r²SCAN run on CuAu-I ordered As2GaIn (space group No. 115) finished: volume of the conventional unit cell = 102.2 Å³, number of formula units Z = 1